Computed values

KLiSeO3 in Cmc21, orthorhombic was studied in r2SCAN, where its cell volume V equals 353.8 Å³, its number of formula units Z equals 4 and its volume per atom equals 14.74 Å³. Within PBE, TiPt2 in Cmmm, orthorhombic is found to have a cell volume V of 185.9 Å³ and a number of atoms in the cell of 12. Within r2SCAN, LuSc2InN4 in P2/m, monoclinic is found to have a cell volume V of 98.21 Å³ and a number of atoms in the cell of 8. Rb2NaPuCl6 in P21/c, monoclinic was studied in r2SCAN+rVV10, where its cell volume V (20 atoms) equals 596.6 Å³. Within r2SCAN+rVV10, LiScPo2 in P-3m1 is found to have a cell volume V (4 atoms) of 110.6 Å³. Within SevenNet-l3i5 (machine-learned potential), SrCaIr2Fe2Ge4 in C222 is found to have a cell volume V of 365.6 Å³ and a number of formula units Z of 2. Y2CS in R-3m, rhombohedral was studied in r2SCAN, where its cell volume V (hexagonal axes, Z = 3) equals 228.5 Å³. Ba4CuAgAu2O8 in I4/mmm was studied in r2SCAN, where its cell volume V equals 561.7 Å³ and its number of atoms in the cell equals 32. Within MACE-MPA-0 (machine-learned potential), Ca2Ni6SnC in R-3m, rhombohedral is found to have a cell volume V (hexagonal axes) of 458.9 Å³ and a number of atoms in the cell of 30. Tl2Au2SnS4 in Ibam, orthorhombic was studied in MACE-MPA-0 (machine-learned potential), where its cell volume V (36 atoms) equals 1006 Å³. Within PBEsol, CdSc2SeTe3 in P1, triclinic is found to have a cell volume V (Z = 1) of 233.8 Å³. Within SevenNet-l3i5 (machine-learned potential), PtRhAl2 in I-4m2, tetragonal is found to have a cell volume V of 114.9 Å³ and a number of formula units Z of 2. Within PBE, ZrNCl3 in Immm, orthorhombic is found to have a cell volume V of 660.0 Å³, a number of atoms in the cell of 20 and a volume per atom of 33.00 Å³. farringtonite Mg3(PO4)2 was studied in HSE06, where its cell volume V equals 319.8 Å³ and its number of formula units Z equals 2. TiPtAl2 in Fm-3m was studied in r2SCAN, where its cell volume V (Z = 4) equals 238.8 Å³. KTiTe2 in R3m, rhombohedral was studied in LDA (remark: doubtful), where its cell volume V (hexagonal axes) equals 323.4 Å³ and its number of formula units Z equals 3. Within PET-OMAD-S (machine-learned potential), Pb3SiO8 in Cmmm is found to have a cell volume V of 297.9 Å³, a number of formula units Z of 2 and a volume per atom of 12.41 Å³. Sn2OF2 in P42/nmc was studied in r2SCAN, where its cell volume V equals 338.9 Å³ and its number of formula units Z equals 4. Within PBE, Cs2PbZnBr6 in I4/m is found to have a cell volume V (Z = 2) of 726.6 Å³. Within OFR2, Cr2InB2 in Cmmm, orthorhombic is found to have a cell volume V of 106.3 Å³ and a number of atoms in the cell of 10. Within BEEF-vdW, NbRu2Ni in P4/mmm, tetragonal is found to have a cell volume V (Z = 1) of 56.34 Å³. Within PBE, TiCoAl2 in R-3m, rhombohedral is found to have a cell volume V (hexagonal axes, Z = 3) of 174.7 Å³ and a volume per atom of 14.56 Å³. Within PBE+D3, heazlewoodite (Ni3S2) (remark: D3 may have made this false) is found to have a cell volume V (hexagonal axes) of 195.4 Å³ and a number of atoms in the cell of 15. Within r2SCAN+rVV10, C10H6Cl6CoN2 in P-4b2, tetragonal is found to have a cell volume V (Z = 2) of 664.5 Å³.